La4RhSi3 in No. 25
functional: r²SCAN
Bader partial charge averaged over La sites: 1.24 e
Bader partial charge averaged over Rh sites: -1.49 e
Bader partial charge averaged over Si sites: -1.15 e